First-principles data

The (11-20) facet of rhombohedral Sb was studied in r2SCAN+D4 (remark: perhaps lowered by a distortion), where its surface energy equals 0.59 J/m2.
Within r²SCAN, the (011) facet of TlIn2GaTe4 (I222) (remark: may be polar) is found to have a surface energy of 0.38 J/m2.
Within r²SCAN, the (001) facet of Zr2Ni2InSb (I-42d) (terminated by a half-occupied layer of Ni over Zr2InSb) is found to have a surface energy of 1.92 J/m2.
The (001) facet of Ba7MgMn4Fe4O24 (Cm) was studied in r²SCAN, where its surface energy equals 0.83 J/m2.
Within r²SCAN, the (101) facet of NdRu2Ge2 (I4/mmm) (terminated by Ge over Ru) is found to have a surface energy of 1.94 J/m2.
Within r²SCAN, the (111) facet of HoB6 (Pm-3m) (terminated by 3 B over Ho) is found to have a surface energy of 1.40 J/m2.
Within r²SCAN, the (010) facet of CaNiGa2 (Cmcm) (NM calculation) is found to have a surface energy of 0.89 J/m2.
Within r²SCAN, the (122) facet of PbZrO3 (Amm2) is found to have a surface energy of 1.09 J/m2.
The (100) facet of Y4Ge3 (I-43d) was studied in r²SCAN, where its surface energy equals 1.27 J/m2.
The (103) facet of BeCdGe2As4 (I-4) was studied in r2SCAN+rVV10 (remark: may be polar), where its surface energy equals 0.85 J/m2.
The (10-11) facet of BaCa2Mg9 (R-3m) (terminated by a half-occupied layer of Ba over Mg) was studied in r²SCAN, where its surface energy equals 0.72 J/m2.
Within r2SCAN+SOC, the (110) facet of Sc4RhPd3 (P4/mmm) (9.1 Å thick film) (remark: doubtful: it includes the strain energy of another functional's geometry) is found to have a surface energy of 1.34 J/m2.